Simulation summary

We ran DFT (r2SCAN) on monoclinic NiO5PSr (C2, no. 5) (remark: another spin order may be lower) and found that its net moment is 1.00 μB/formula unit.
When hexagonal NaNbTe2 (P63/mmc, no. 194) is calculated with DFT (r2SCAN), the net moment is 0.00 μB/formula unit.
We ran vdW-DF-cx on orthorhombic Co3Cu2 (Immm, no. 71) (remark: another spin order may be lower) and found that its net moment is 4.76 μB/formula unit.
When Ni2ScSnO6 (R3) is calculated with r²SCAN+U, the net moment is 3.0 μB/formula unit.
When rhombohedral C3Hf4N (R-3m, no. 166) is calculated with DFT (r2SCAN), the net moment is 0.00 μB/formula unit.
We ran r²SCAN+U on tetragonal Cr2O6Re (P42/mnm, no. 136) and found that its net moment is 7.00 μB/formula unit.
We ran hybrid DFT (HSE06) on tetragonal Ag9NiTa2 (P4/mmm, no. 123) (remark: another spin order may be lower) and found that its net moment is 4.58 μB/formula unit.
We ran r²SCAN+rVV10 on Li3BO3 (P21/c) and found that its net moment is 0.00 μB/formula unit.